First-principles data

Compound; Space group; System; Method; Result
Ga7Te10(01-12) [R32] deposited on InP(110) [F-43m]; -; -; r2SCAN+rVV10; "W_sep 0.643 J m-2; shortest nearest-neighbor distance across the interface 2.31 Å; interface dipole Δ 0.134 eV"
Pd3Cu2Ge; Cmmm; -3% uniaxial strain along [010]; r2SCAN+SOC; "density of states within about 0.2 eV of the Fermi energy 0.246 states/eV per atom; strain energy Es 4.412 meV per atom; uniaxial stress (tension positive) -3.283 GPa"
Ge3Si5; R3m; +1.6% uniaxial strain along [0001]; r²SCAN; lowest Γ-point phonon frequency excluding acoustic modes (imaginary reported as negative) 64.97 cm-1
Fe2PtCu; Cmmm; -; r²SCAN; "Fe 3d partial density of states at the Fermi level per eV per Fe atom 0.61; Pt 5d partial density of states at the Fermi level per eV per Pt atom 0.23; Cu 3d partial density of states at the Fermi level per eV per Cu atom 0.11"
KAgReCl6; P-31c; -; r2SCAN+rVV10; atomic volume 27.5 Å³ per atom
LaCu2Au10; Fmmm; -; r²SCAN; "average Bader charge of La 1.81 e; average Bader charge of Cu 0.33 e; average Bader charge of Au -0.25 e"
YNi2P2; P4/nmm; -; r²SCAN; "interband ε2 at 0.5 eV 40; interband ε2 at 0.75 eV 44; interband ε2 at 1 eV 41; interband ε2 at 1.25 eV 22; interband ε2 at 1.5 eV 16; interband ε2 at 2 eV 17"
Co6NiPt12; R-3; -; r²SCAN; "DOS at EF with SOC 0.94 per eV per atom; E_coh with spin-orbit coupling 5.04 eV/atom"